DFT results

Within DFT (r2SCAN), RbKNaH3 (#11) is found to have a field gradient Vzz (Rb) of 3.03 ×10²¹ V/m², a field gradient's asymmetry (Rb) of 0.50, a quadrupole coupling size (Rb) of 9.78 MHz, a highest NQR line (Rb) of 5.09 MHz, a field gradient Vzz (K) of -0.97 ×10²¹ V/m² and a field gradient's asymmetry (K) of 0.11. ordered CdS0.5Se0.25Te0.25 (#82) was studied in DFT (r2SCAN), where its onset of strong absorption (10 per μm) equals 2.764 eV, its reflectance at 589 nm equals 21.46 %, its refractive index at 589 nm equals 2.699, its extinction coefficient at 589 nm equals 0.254, its refractive index at 193 nm equals 1.829 and its extinction coefficient at 193 nm equals 1.757. Within mBJ, Sr4Hf3O10 (#139) is found to have a hole mass (harmonic mean over directions) of 1.637 m_e. Within r2SCAN, against HSE06's band edges, the point defect N_P in ordered Mg0.5Cd0.5GeP2 (#82) is found to have a defect's acceptor level, above the valence-band top of 2.13 eV and a defect's deepest level, from the nearer band edge of 0.05 eV.